First-principles data

crystal  symmetry  case  theory  result
YGaIrO6  P-31c  at 300 K  r²SCAN  κph ∥ a 7.7 W/m-K; lattice contribution to the b-axis thermal conductivity 7.7 W/m-K; lattice part of the thermal conductivity along c 6.1 W/m-K
Co2Si  Pnma  at 300 K  r²SCAN  force from third-order IFCs as % of that from second-order IFCs at classical thermal displacements 16; 4ph percentage of the scattering rate of heat-carrying modes 5; coherences' conductivity κC as a percentage of total lattice thermal conductivity 4